BaNi2Zn3 in Cmcm by r²SCAN => C44 48.7 GPa, C55 27.5 GPa, C66 8.7 GPa
Ni2ZnGa2 in P-3m1 by r²SCAN => C11 220 GPa, C12 99.5 GPa, C13 81.1 GPa, C33 307 GPa, C44 60.7 GPa, C14 -12.1 GPa